First-principles data

- C8H12O4 in P-1: HSE06+D3 unit cell volume 191.9 Å³, number of formula units Z 1
- RhPtPbSb in P3m1: DFT-r2SCAN conventional cell volume (Z = 1) 82.32 Å³, volume per atom 20.58 Å³
- KCaBN<sub>2</sub> in I-4m2, tetragonal: DFT-PBEsol unit cell volume (Z = 2) 201.7 Å³
- BaY<sub>3</sub>Si<sub>8</sub>CN<sub>13</sub> in P3, trigonal: r2SCAN0 conventional cell volume 303.4 Å³, number of formula units Z 1
- NaScTe<sub>2</sub> in R-3m, rhombohedral: DFT-r2SCAN unit-cell volume (hexagonal axes) 347.7 Å³, number of formula units Z 3
- NbGa2Al in I4/mmm: DFT-r2SCAN cell volume 124.3 Å³, number of atoms in the cell 8
- Pd in Fm-3m: DFT-PBE cell volume V 61.25 Å³, number of atoms in the cell 4
- CGeSi3 in R3m: r2SCAN+rVV10 volume of the conventional unit cell (hexagonal axes, Z = 6) 491.3 Å³
- RhNi<sub>3</sub> in Pm-3m, cubic: SevenNet-0 (machine-learned potential) unit cell volume 47.20 Å³, number of formula units Z 1
- USbSe in P4/nmm: DFT-PBEsol unit-cell volume 141.8 Å³, number of formula units Z 2
- ordered In<sub>0.75</sub>Al<sub>0.25</sub>As in R3m, rhombohedral: MACE-MPA-0 (machine-learned potential) cell volume (hexagonal axes) 671.7 Å³, number of atoms in the cell 24, volume per atom 27.99 Å³
- ilmenite-type zinc metatitanate: DFT-PBE unit cell volume (hexagonal axes, Z = 6) 320.4 Å³, volume per atom 10.68 Å³
- CaTiN<sub>2</sub> in P-6m2, hexagonal: DFT-r2SCAN cell volume (4 atoms) 54.73 Å³
- K<sub>2</sub>AgBr<sub>7</sub> in I4/mmm, tetragonal: LAK cell volume (Z = 2) 729.7 Å³
- YLuSi<sub>2</sub>O<sub>7</sub> in C2, monoclinic: DFT-PBEsol volume of the conventional unit cell 279.7 Å³, number of formula units Z 2
- Nb<sub>2</sub>Si<sub>3</sub>C<sub>5</sub> in R3m, rhombohedral: DFT-r2SCAN conventional cell volume (hexagonal axes, Z = 3) 356.1 Å³
- AgCuO<sub>2</sub> in P2<sub>1</sub>/c, monoclinic: MACE-MPA-0 (machine-learned potential) unit cell volume 98.97 Å³, number of atoms in the cell 8
- dinickel boride in I4/mcm, tetragonal: DFT-PBE conventional cell volume (12 atoms) 105.5 Å³
- Nb<sub>4</sub>VRu<sub>5</sub> in P4/mmm, tetragonal: DFT-r2SCAN unit-cell volume (Z = 1) 153.5 Å³, volume per atom 15.35 Å³
- MoNi<sub>2</sub>Si<sub>3</sub> in R3m, rhombohedral: DFT-PBEsol volume of the conventional unit cell (hexagonal axes) 243.6 Å³, number of formula units Z 3
- MgCuAgHfTe<sub>4</sub> in I-4, tetragonal: PET-MAD-S 1.6 (machine-learned potential) volume of the conventional unit cell 504.3 Å³, number of atoms in the cell 16
- stannite copper cadmium tin selenide in I-42m, tetragonal: PBE+D3(BJ) cell volume (Z = 2) 394.0 Å³
- B2 PdAl in Pm-3m: DFT (LDA) cell volume V 27.49 Å³, number of atoms in the cell 2, volume per atom 13.74 Å³
- BaAg<sub>3</sub>In in I4mm, tetragonal: PET-MAD-S 1.6 (machine-learned potential) unit cell volume (10 atoms) 262.5 Å³, volume per atom 26.25 Å³
- CuZn<sub>2</sub>O<sub>3</sub> in Cm, monoclinic: SevenNet-0 (machine-learned potential) volume of the conventional unit cell (Z = 4) 292.6 Å³, volume per atom 12.19 Å³
- SrYAgSe<sub>3</sub> in Cmcm, orthorhombic: BEEF-vdW conventional cell volume 638.1 Å³, number of formula units Z 4, volume per atom 26.59 Å³
- ZrTaC2 in R-3m: PET-OMat-S (machine-learned potential) volume of the unit cell (hexagonal axes) 144.5 Å³, number of atoms in the cell 12
- wurtzite AlN in P63mc: DFT-PBE unit cell volume (Z = 2) 42.68 Å³
- CaIrO3-type sodium zinc fluoride: DFT-PBEsol volume of the unit cell (Z = 4) 228.6 Å³
- Cs<sub>2</sub>InBr<sub>5</sub> in I4mm, tetragonal: DFT-HSE06 volume of the unit cell (Z = 2) 698.9 Å³
- HfSi<sub>7</sub>C<sub>8</sub> in R3m, rhombohedral: DFT-r2SCAN unit cell volume (hexagonal axes) 527.7 Å³, number of atoms in the cell 48
- LaScSi<sub>2</sub>O<sub>7</sub> in C2, monoclinic: SevenNet-0 (machine-learned potential) volume of the conventional unit cell 287.7 Å³, number of atoms in the cell 22, volume per atom 13.08 Å³